FeCoRuAl (F$\bar{4}$3m) by r²SCAN → rigidity modulus 100 GPa, tensile modulus 259 GPa, lateral contraction ratio ν 0.29, mass per unit volume 8.13 g/cm^3, incompressibility K 206 GPa, elastic anisotropy (universal index) 0.91
EuTc2O8 (P-3m1) by HSE → computed E$_{g}$ (1L) 0.77 eV
Cu2In2Se2TeS (P1) by r²SCAN → computed direct gap E$_{g}$,dir 0.220 eV
Co$_{3}$Ni$_{5}$ (Cmmm) by r²SCAN → magnetic moment per atom 1.16 μB per atom